Simulation summary

We ran r2SCAN with HSE06 band edges on beryllium incorporated on the boron sublattice (BeB) in Sr$_{2}$Sc$_{2}$(B$_{2}$O$_{5}$)(BO$_{3}$)$_{2}$ (P-1) (2i site at (0.15, 0.84, 0.9), under the growth conditions most favorable for the defect) (remark: further charges may be stable) and found that its E$_{form}$ at the VBM (q = +1) is 1.61 eV, its E$_{form}$ at the VBM (q = 0) is 2.13 eV and its E$_{form}$ at the VBM (q = -1) is 3.38 eV.
We ran r2SCAN with HSE06 band edges on a vacant antimony site (VSb) in Ba$_{4}$Sb$_{6}$O$_{19}$ (I23) (optimal growth conditions for forming the defect) and found that its E$_{form}$ at the VBM (q = +1) is 7.93 eV, its E$_{form}$ at the VBM (q = -1) is 8.91 eV, its E$_{form}$ at the VBM (q = -3) is 12.26 eV, its E$_{form}$ at the VBM (q = -4) is 14.60 eV and its E$_{form}$ at the VBM (q = -5) is 17.23 eV.
When a vacant nitrogen site (VN) in β-NaFeO2-type cadmium germanium nitride (4a position, fractional coordinates 0.11, 0.16, 0.42, equilibrated with the crystal's decomposition phases) is calculated with r2SCAN with HSE06 band edges (remark: further charges may be stable), the E$_{form}$ at the VBM (q = +3) is -1.06 eV, the E$_{form}$ at the VBM (q = +2) is -0.45 eV, the E$_{form}$ at the VBM (q = +1) is 0.10 eV and the E$_{form}$ at the VBM (q = 0) is 2.35 eV.
We ran r2SCAN+rVV10 with HSE06 band edges on a vacant bismuth site (VBi) in BiSiTe$_{3}$ (R-3) (optimal growth conditions for forming the defect) (remark: further charges may be stable; From another starting structure this defect rearranged the whole cell, so a lower form exists, its energies are upper limits, and its levels may be wrong) and found that its E$_{form}$ at the VBM (q = -2) is 2.08 eV and its E$_{form}$ at the VBM (q = -3) is 2.23 eV.